DFT results

Formula; Space group; System; Method; Remark; Result
vacancy-ordered double perovskite Cs2PdI6; -; -2% uniaxial deformation along [110]; PBEsol; -; "energy relative to the unstrained cell 0.396 meV/atom; uniaxial stress, positive in tension -0.298 GPa"
TiTaNi2Al4; Pmm2, No. 25; +0.75% [001]/[010] shear strain; revTPSS; doubtful: it includes the strain energy of another functional's geometry; energy relative to the unstrained cell 0.062 meV/atom
rock-salt BaSe; Fm-3m; +1% biaxial strain in the (001) plane; PET-MAD-S 1.6 (machine-learned potential); -; "energy relative to the unstrained cell 2.227 meV/atom; mean in-plane stress, positive in tension 0.934 GPa"
magnesium monoxide; -; -2.4% uniaxial deformation along [111]; PET-OMat-S (machine-learned potential); -; "energy relative to the unstrained cell 5.572 meV/atom; uniaxial stress, positive in tension -7.702 GPa"